Simulation summary

Q: What does r2SCAN+U give for SrLa2Fe2O7 in I4/mmm?
A: The energy above the hull (EAH) is 5 meV atom⁻¹ and the ρ_calc is 6.22 g/cm³.

Q: What does DFT (r2SCAN) give for cubic LiIn3F6 in Fm-3m?
A: The energy above the hull (EAH) is 74 meV atom⁻¹, the cohesive energy is 3.85 eV atom⁻¹ and the ρ_calc is 5.26 g/cm³.

Task: estimate the r2SCAN+rVV10 result for orthorhombic Ba6TeSe4 in Cmcm.
Answer: energy above the hull (EAH) 46 meV atom⁻¹, cohesive energy 4.50 eV atom⁻¹, ρ_calc 4.93 g/cm³ and SOC-corrected formation energy -2.079 eV atom⁻¹

Task: estimate the DFT (r2SCAN) result for Tb2DyYN4 in P2/m (remark: 4f levels left out).
Answer: energy above the hull (EAH) 1 meV atom⁻¹ and ρ_calc 8.78 g/cm³

Q: What does r2SCAN+rVV10 give for monoclinic TlIn2Ga3I6 in C2/m?
A: The energy above the hull (EAH) is 109 meV atom⁻¹, the cohesive energy is 2.52 eV atom⁻¹, the ρ_calc is 5.17 g/cm³ and the SOC-corrected formation energy is -0.378 eV atom⁻¹.

Q: What does r2SCAN+rVV10 give for C5H8N4O4 in Cc?
A: The energy above the hull (EAH) is 61 meV atom⁻¹, the cohesive energy is 4.78 eV atom⁻¹ and the ρ_calc is 1.67 g/cm³.

Q: What does r2SCAN+U+rVV10 give for CsMn2GeCl8 in P-3?
A: The energy above the hull (EAH) is 138 meV atom⁻¹ and the ρ_calc is 3.14 g/cm³.

Q: What does r2SCAN+U give for orthorhombic CsYbCoO3 in Cmcm?
A: The energy above the hull (EAH) is 27 meV atom⁻¹, the ρ_calc is 6.46 g/cm³ and the SOC-corrected formation energy is -2.234 eV atom⁻¹.

Task: estimate the r2SCAN+rVV10 result for rhombohedral PtSc7Br12 in R-3.
Answer: energy above the hull (EAH) 0.0 meV atom⁻¹, cohesive energy 4.43 eV atom⁻¹, ρ_calc 4.59 g/cm³ and SOC-corrected formation energy -1.756 eV atom⁻¹

Task: estimate the r2SCAN+U+rVV10 result for triclinic CsRbFeBr4 in P-1.
Answer: energy above the hull (EAH) 21 meV atom⁻¹ and ρ_calc 3.95 g/cm³

Task: estimate the DFT (r2SCAN) result for rhombohedral CuInS2 in R3m.
Answer: energy above the hull (EAH) 70 meV atom⁻¹, cohesive energy 3.62 eV atom⁻¹ and ρ_calc 5.13 g/cm³
Experimentally, CuInS2 (roquesite, chalcopyrite type, I-42d) has a density of 4.74 g/cm³ (from X-ray cell).

Task: estimate the r2SCAN+rVV10 result for monoclinic K4AuHI2 in P2/m.
Answer: energy above the hull (EAH) 80 meV atom⁻¹, cohesive energy 2.50 eV atom⁻¹, ρ_calc 3.45 g/cm³ and SOC-corrected formation energy -0.887 eV atom⁻¹

Task: estimate the DFT (r2SCAN) result for orthorhombic NaOH in Pbcm.
Answer: energy above the hull (EAH) 0.0 meV atom⁻¹, cohesive energy 3.52 eV atom⁻¹ and ρ_calc 2.34 g/cm³
When NaOH (Cmcm) is measured, the cohesive energy is 999.75 kJ/mol (298 K) and the density is 2.03 g/cm³.

Q: What does r2SCAN+rVV10 give for cubic Cs2AgAmBr6 in Fm-3m?
A: The energy above the hull (EAH) is 5 meV atom⁻¹, the cohesive energy is 3.31 eV atom⁻¹, the ρ_calc is 5.09 g/cm³ and the SOC-corrected formation energy is -1.694 eV atom⁻¹.

Q: What does DFT (r2SCAN) give for trigonal NaLi2LaAs2 in P-3m1?
A: The energy above the hull (EAH) is 0.0 meV atom⁻¹, the cohesive energy is 3.44 eV atom⁻¹ and the ρ_calc is 4.37 g/cm³.

Task: estimate the r2SCAN+rVV10 result for triclinic Rb2LiPS4 in P-1.
Answer: energy above the hull (EAH) 14 meV atom⁻¹, cohesive energy 3.57 eV atom⁻¹ and ρ_calc 2.74 g/cm³